{"formula": "rhombohedral Cu3VTe3S", "sg": "R3m, rhombohedral", "xc": "r2SCAN meta-GGA", "largest longitudinal e [C/m²]": 0.21, "largest longitudinal d [pC/N]": 4.6, "largest shear d [pC/N]": 6.6, "size of hydrostatic d [pC/N]": 1.5, "largest longitudinal g [mV m/N]": 53.3, "largest thickness coupling k2 [%]": 0.9}
{"formula": "monoclinic ZrO2", "sg": "P21/c, monoclinic", "case": "Mg_Zr–La_Zr center", "xc": "HSE06 hybrid DFT", "remark": "the host may rearrange around La_Zr–Mg_Zr(+1); a lower state of La_Zr–Mg_Zr(+1) may be missing; the host may rearrange around La_Zr–Mg_Zr(0)", "transition level above valence band (+1/0) [eV]": 0.69, "transition level below conduction band (+1/0) [eV]": 4.52}
{"formula": "tetragonal scandium aluminum silicide Sc2AlSi2", "sg": "P4/mbm, tetragonal", "case": "Sc 2p core level, reference: scandium, in space group 194", "xc": "r2SCAN meta-GGA", "binding energy from the Fermi level [eV]": 398.63, "binding energy shift [eV]": 0.33, "initial state part of the shift [eV]": 0.06, "screening part of the shift [eV]": 0.27}
{"formula": "orthorhombic NiAsTe", "sg": "Pmn21, orthorhombic", "xc": "r2SCAN meta-GGA", "plasma frequency [eV]": 4.61, "rms Fermi velocity [×10⁵ m/s]": 5.35, "resistivity times mean free path [×10⁻¹⁶ Ω m²]": 13.3, "lowest plasma frequency [eV]": 4.16, "highest plasma frequency [eV]": 4.86, "resistivity times mean free path along best axis [×10⁻¹⁶ Ω m²]": 12.0}
{"formula": "trigonal LaBiO2S", "sg": "P3m1, trigonal", "xc": "r2SCAN meta-GGA", "field gradient Vzz (La) [×10²¹ V/m²]": -1.88, "field gradient's asymmetry (La)": 0.00, "quadrupole coupling size (La) [MHz]": 9.36, "highest NQR line (La) [MHz]": 2.01, "field gradient Vzz (Bi) [×10²¹ V/m²]": -7.45, "field gradient's asymmetry (Bi)": 0.00}
{"formula": "hexagonal W-Ru compound WRu7", "sg": "P-6m2, hexagonal", "xc": "r2SCAN meta-GGA", "interband ε2 (0.5 eV)": 144, "interband ε2 (0.75 eV)": 69, "interband ε2 (1 eV)": 49, "interband ε2 (1.25 eV)": 44, "interband ε2 (1.5 eV)": 45, "interband ε2 (2 eV)": 48}
{"formula": "cubic zinc chromium protactinium oxide Zn3Cr4PaO12", "sg": "Im-3, cubic", "xc": "HSE06 hybrid DFT", "sizes of the largest moments within atomic spheres (Cr) [μB]": 2.24}
{"formula": "ScTaP2", "sg": "I41/amd", "xc": "PET-OMAD-S (machine-learned potential)", "lowest optical phonon at the zone centre (negative if imaginary) [cm⁻¹]": -84.82}
{"formula": "monoclinic CuSb2Xe2F16", "sg": "P21/c, monoclinic", "xc": "r²SCAN+rVV10", "sizes of spin moments (with spin-orbit coupling, Cu) [μB]": 0.77, "net spin moment (with spin-orbit coupling) [μB per formula unit]": 1.00}
{"formula": "MgNb5Ru6", "sg": "Immm", "xc": "r2SCAN meta-GGA", "resistivity times mean free path along worst axis [×10⁻¹⁶ Ω m²]": 22.1}
{"formula": "monoclinic In2Al2GeTe4", "sg": "C2, monoclinic", "case": "temperature: 600, carriers: electrons, doping: 19", "xc": "r2SCAN meta-GGA", "share of polar phonons in the pure crystal's scattering of electrons at 600 K [%]": 81, "rate at which polar phonons scatter electrons in the pure crystal at 600 K [per ps]": 84.0, "conductivity with 10¹⁹ electrons per cm³ at 600 K by AMSET [S/cm]": 47, "electrons' deformation potential [eV]": 2.6, "electronic permittivity, as AMSET was given it": 9.0}
{"formula": "tetragonal Ca-Zn-In compound CaZn2In", "sg": "P4/mmm, tetragonal", "xc": "PET-OMAD-S (machine-learned potential)", "energy of formation [eV per atom]": -0.16}